DFT results

## Ca2AgAu3In2 (space group No. 115)
MACE-MPA-0 (machine-learned potential) results
ω_max(Γ) of the simulation cell: 181.0 cm-1
enthalpy of mixing ΔH_mix from the Fm-3m end members CaAg2In and CaAu2In: -4.978 meV/atom

## Pb5SnS6 (space group No. 12)
r²SCAN results
ω_max(Γ) of the simulation cell: 235.5 cm-1

## calcium zinc oxysulfide (space group No. 186)
PBEsol results
ω_max(Γ) of the simulation cell: 604.9 cm-1

## Ba3Sr3B2P2O6 (space group P-6m2)
r2SCAN+D3(BJ) results
ω_max(Γ) of the simulation cell: 1239 cm-1
enthalpy of mixing ΔH_mix from the P63/mmc end members Sr3BPO3 and Ba3BPO3: 19.17 meV/atom

## nickelous oxide (space group No. 166), -2.25% uniaxial strain parallel to [11-20]
LDA+U results
ω_max(Γ) of the simulation cell: 574.2 cm-1
maximum local spin moment: 1.667 μ_B
strain energy: 3.866 meV/atom
tension-positive uniaxial stress: -6.472 GPa
measured: unstrained NiO (rhombohedral, R-3m): ordered moment 2 μB (for Ni, neutron diffraction)

## Ca5Ir3S4O8 (space group No. 38)
r²SCAN results
remark: doubtful
ω_max(Γ) of the simulation cell: 608.8 cm-1
maximum local spin moment: 0.616 μ_B
enthalpy of mixing ΔH_mix from the P-62m end members Ca5Ir3O12 and Ca5Ir3S12: 151.4 meV/atom

## NiAs-type magnesium monosulfide
r²SCAN results
ω_max(Γ) of the simulation cell: 416.5 cm-1

## RbNa2AgSO (space group Pmn21)
r²SCAN results
ω_max(Γ) of the simulation cell: 584.7 cm-1